First-principles data

| crystal | space group | case | method | remark | result |
|---|---|---|---|---|---|
| β-Si3N4 | P63/m | Mg on Si's site next to interstitial O | DFT-HSE06 | Mg_Si–O_i(0) can rearrange into a lower defect; Mg_Si–O_i can rearrange into a lower defect | (0/-) CTL above the VBM 0.88 eV; (0/-) CTL below the CBM 4.90 eV |
| Mg2PdGa | P2_1/m | - | DFT-r2SCAN | - | hyperbolic bandwidth 0.00 eV; ⟨ε_2^inter⟩ (800–2500 nm) 51 |
| InSbTe3 | P2_1/m | free holes | HSE06+SOC | - | S (600 K, doping 1e+18 cm⁻³) -19 μV/K; S (600 K, doping 1e+19 cm⁻³) -14 μV/K; S (600 K, doping 1e+20 cm⁻³) 37 μV/K; S (600 K, doping 1e+21 cm⁻³) 70 μV/K |
| ZnBeTe2 | P-4m2 | - | DFT-r2SCAN | - | cell volume per atom 25.5 A^3/atom |